Simulation summary

| Crystal | Symmetry | Method | Remark | Result | expt. |
|---|---|---|---|---|---|
| monoclinic AgMgS₂O₈ | C2/m | r2SCAN meta-GGA | - | energy above the ground-state hull 11 meV/atom; atomisation energy per atom 4.34 eV atom⁻¹; mass density 3.66 g/cm3 | - |
| monoclinic MgBiKSe₃ | P2₁/m | r2SCAN+rVV10 | - | energy above the ground-state hull 54 meV/atom; atomisation energy per atom 3.29 eV atom⁻¹; mass density 4.60 g/cm3; formation energy per atom including spin-orbit coupling -1.008 eV atom⁻¹ | - |
| tetragonal NbNdNaKO₅ | P4/nmm | r2SCAN meta-GGA | 4f levels left out | energy above the ground-state hull 0.0 meV/atom; mass density 4.64 g/cm3 | - |
| rhombohedral InGdBa₃S₆ | R3̄c | r2SCAN+rVV10 | - | energy above the ground-state hull 0.0 meV/atom; atomisation energy per atom 5.05 eV atom⁻¹; mass density 4.97 g/cm3 | - |
| orthorhombic PdCa₂O₄ | Pbam | r2SCAN meta-GGA | - | energy above the ground-state hull 0.0 meV/atom; atomisation energy per atom 4.94 eV atom⁻¹; mass density 4.79 g/cm3 | - |
| triclinic PaHBr₆ | P1̄ | r2SCAN+rVV10 | - | energy above the ground-state hull 13 meV/atom; atomisation energy per atom 3.49 eV atom⁻¹; mass density 4.70 g/cm3; formation energy per atom including spin-orbit coupling -1.234 eV atom⁻¹ | - |
| AuAt | C2/m | r2SCAN+rVV10 | - | energy above the ground-state hull 103 meV/atom; mass density 9.36 g/cm3; formation energy per atom including spin-orbit coupling 0.181 eV atom⁻¹ | - |
| monoclinic GdTeO₃F | P2₁/m | r2SCAN meta-GGA | - | energy above the ground-state hull 37 meV/atom; atomisation energy per atom 5.22 eV atom⁻¹; mass density 5.31 g/cm3; formation energy per atom including spin-orbit coupling -2.593 eV atom⁻¹ | - |
| Tl2PrYSe4 | P2/m | r2SCAN+rVV10 | 4f levels left out | energy above the ground-state hull 6 meV/atom; mass density 6.67 g/cm3; formation energy per atom including spin-orbit coupling -1.553 eV atom⁻¹ | - |
| orthorhombic ordered RbNa₀.₅Li₀.₅O | Ibam | r2SCAN+rVV10 | - | energy above the ground-state hull 38 meV/atom; atomisation energy per atom 3.07 eV atom⁻¹; mass density 4.02 g/cm3 | - |
| rhombohedral TlLi₂SbBr₆ | R3̄ | r2SCAN+rVV10 | - | energy above the ground-state hull 35 meV/atom; atomisation energy per atom 2.85 eV atom⁻¹; mass density 4.27 g/cm3; formation energy per atom including spin-orbit coupling -1.103 eV atom⁻¹ | - |
| Ti3Pt4As4 | I-42m | r2SCAN meta-GGA | - | energy above the ground-state hull 46 meV/atom; atomisation energy per atom 5.22 eV atom⁻¹; mass density 9.77 g/cm3; formation energy per atom including spin-orbit coupling -0.824 eV atom⁻¹ | - |
| monoclinic CoMgSr₃O₆ | C2/c | r2SCAN+U | - | energy above the ground-state hull 0.0 meV/atom; mass density 5.20 g/cm3 | - |
| monoclinic AmFe₄Gd₃O₁₂ | Pm | r2SCAN+U | - | energy above the ground-state hull 7 meV/atom; mass density 8.08 g/cm3; formation energy per atom including spin-orbit coupling -2.752 eV atom⁻¹ | - |
| triclinic (C₆H₁₀O₄N₂)Cl₂ | P1̄ | r2SCAN+rVV10 | - | energy above the ground-state hull 166 meV/atom; atomisation energy per atom 4.46 eV atom⁻¹; mass density 1.82 g/cm3 | - |
| CsPbScF6 | P312 | r2SCAN meta-GGA | - | energy above the ground-state hull 63 meV/atom; atomisation energy per atom 4.81 eV atom⁻¹; mass density 4.15 g/cm3; formation energy per atom including spin-orbit coupling -3.348 eV atom⁻¹ | - |
| monoclinic Cs₂NaCoC₆N₆ | P2₁/c | r2SCAN meta-GGA | - | energy above the ground-state hull 27 meV/atom; atomisation energy per atom 5.35 eV atom⁻¹; mass density 2.70 g/cm3 | - |
| monoclinic Ba₆PN₂F₃ | C2/m | r2SCAN+rVV10 | - | energy above the ground-state hull 61 meV/atom; atomisation energy per atom 4.51 eV atom⁻¹; mass density 5.31 g/cm3 | - |
| cubic Mg₃PbRb₄F₁₂ | Im3̄m | r2SCAN meta-GGA | - | energy above the ground-state hull 39 meV/atom; atomisation energy per atom 4.37 eV atom⁻¹; mass density 4.60 g/cm3; formation energy per atom including spin-orbit coupling -3.275 eV atom⁻¹ | - |
| orthorhombic SmBS₃ | Pna2₁ | r2SCAN meta-GGA | 4f levels left out | energy above the ground-state hull 0.0 meV/atom; mass density 4.30 g/cm3 | - |
| orthorhombic GeS | Pnma | r2SCAN+rVV10 | - | energy above the ground-state hull 20 meV/atom; atomisation energy per atom 3.85 eV atom⁻¹; mass density 4.12 g/cm3 | cohesive energy = 715 kJ/mol (heats of formation), density = 4.2 g/cm³ (orthorhombic, B16 type) |
| orthorhombic BaMn₂O₈ | Fddd | r2SCAN meta-GGA | - | energy above the ground-state hull 161 meV/atom; atomisation energy per atom 4.43 eV atom⁻¹; mass density 4.22 g/cm3 | density = 3.77 g/cm³ (298 K) |
| monoclinic C₁₀H₁₈N₂S₂ | C2/c | r2SCAN+rVV10 | - | energy above the ground-state hull 125 meV/atom; atomisation energy per atom 4.32 eV atom⁻¹; mass density 1.30 g/cm3 | - |
| monoclinic Ru₄Ti₃Ba₂O₁₈ | P2₁/c | r2SCAN meta-GGA | - | energy above the ground-state hull 0.0 meV/atom; atomisation energy per atom 5.72 eV atom⁻¹; mass density 5.67 g/cm3 | - |
| TlIn2F4 | P1 | r2SCAN meta-GGA | - | energy above the ground-state hull 63 meV/atom; atomisation energy per atom 3.62 eV atom⁻¹; mass density 6.40 g/cm3; formation energy per atom including spin-orbit coupling -2.102 eV atom⁻¹ | - |
| triclinic Co₂ZnBaF₈ | P1̄ | r2SCAN+U | - | energy above the ground-state hull 105 meV/atom; mass density 4.58 g/cm3 | - |
| orthorhombic Cu₅BiS₄ | Pmmn | r2SCAN meta-GGA | - | energy above the ground-state hull 98 meV/atom; atomisation energy per atom 3.54 eV atom⁻¹; mass density 5.87 g/cm3; formation energy per atom including spin-orbit coupling -0.160 eV atom⁻¹ | - |
| monoclinic Cu₅Cs₃O₄ | P2₁/c | r2SCAN meta-GGA | - | energy above the ground-state hull 0.0 meV/atom; atomisation energy per atom 3.69 eV atom⁻¹; mass density 4.69 g/cm3 | - |
| trigonal FeGdPoO₆ | P3̄1c | r2SCAN+U | - | energy above the ground-state hull 55 meV/atom; mass density 7.11 g/cm3 | - |
| KBiGe2Cl8 | P-1 | r2SCAN+rVV10 | - | energy above the ground-state hull 55 meV/atom; atomisation energy per atom 3.08 eV atom⁻¹; mass density 3.18 g/cm3; formation energy per atom including spin-orbit coupling -1.206 eV atom⁻¹ | - |
| monoclinic GaCdSbO₅ | C2/c | r2SCAN meta-GGA | - | energy above the ground-state hull 21 meV/atom; atomisation energy per atom 4.28 eV atom⁻¹; mass density 6.37 g/cm3; formation energy per atom including spin-orbit coupling -1.688 eV atom⁻¹ | - |
| Na3PuBr7 | Cm | r2SCAN+U | - | energy above the ground-state hull 65 meV/atom; mass density 3.68 g/cm3 | - |